First-principles data

Formula	Symmetry	Theory	Remark	Total spin moment [μB/formula unit]
monoclinic Ag2CuMnO4	P2/m, #10	r2SCAN+U	-	0.00
monoclinic La4MoSeS2Te8	Cm, #8	r2SCAN+D3(BJ)	another spin order may be lower	1.56
cubic TiCoRhGa	F-43m, #216	r²SCAN	-	0.00
tetragonal Ca3Al2Hf2SiO12	I41/acd, #142	HSE06	-	0.00
Co3Pt4Cu	P4/mmm	HSE03	-	7.99
orthorhombic MoAu5	Cmmm, #65	r2SCAN-L	not the ground state	2.85
monoclinic Sc5TaC4	C2/m, #12	r²SCAN	-	0.00
Tl2InSe3	Ibam	r2SCAN+rVV10	-	0.00